r²SCAN gives trigonal Rb$_3$CaNp$_2$O$_9$ (P$\bar{3}$m1) a volume of 16.1 Å³ per atom.

PET-OMAD-S (machine-learned potential) predicts that cubic perovskite BaMoO3 (Pm-3m) (-1% uniaxial strain along [111]) has a lowest optical phonon at the zone centre (negative if imaginary) of 135.4 cm⁻¹.

r2SCAN+rVV10 with HSE06 band edges gives I4/mcm Ta2B(101) on Fm-3m Li2Te(111) (remark: this method failed a lab check: a barrier's change between two metals on one substrate) an electron barrier of 0.577 eV and a hole barrier of 2.34 eV.

r²SCAN gives rhombohedral Rb$_2$Ta$_3$MoO$_{12}$ (R$\bar{3}$m) a formation energy of -2.63 eV per atom.

r2SCAN shifted to the HSE06 gap + spin-orbit coupling predicts that monoclinic PbMgSn$_2$Br$_8$ (P2/m) has a calculated onset above band gap of 0.05 eV, an onset of direct absorption at 10 per μm of 3.06 eV, a direct absorption at 589 nm of 0.00 per μm and an efficiency of an ideal solar cell 0.5 μm thick by direct absorption of 8.3 %.

r²SCAN predicts that La2PuS5 (Pnma) has an energy above hull of 0.0 meV/atom, a cohesive energy of 5.54 eV/atom, a density of 6.04 g/cm³ and a formation energy with spin-orbit coupling of -2.314 eV/atom.

r²SCAN predicts that MgMnO$_3$ ilmenite has a shear modulus of 102 GPa and a Young's modulus of 258 GPa.

r²SCAN gives tetragonal NiAg$_2$Zn$_5$ (I4/mmm) a mean Bader basin volume (Ni) of 13.4 Å³, a mean Bader basin volume (Ag) of 17.2 Å³ and a mean Bader basin volume (Zn) of 13.0 Å³.

r²SCAN predicts that cubic NaPt$_3$O$_4$ (Pm$\bar{3}$n) has an elastic constant (C11) of 327 GPa, an elastic constant (C12) of 167 GPa and an elastic constant (C44) of 68.0 GPa.

r2SCAN+U predicts that monoclinic ZnNi$_3$(P$_2$O$_7$)$_2$ (P2$_1$/c) has an energy above hull of 44 meV/atom and a density of 4.26 g/cm³.

r2SCAN with the coupling to phonons gives rhombohedral Y$_8$C$_3$O (R$\bar{3}$m) a Sommerfeld coefficient γ in r2SCAN, with any correction for spin-orbit coupling of 18.66 mJ/(mol K²).

r²SCAN predicts that monoclinic Cd$_6$Te$_5$Se (Cm) has a volume of 34.1 Å³ per atom.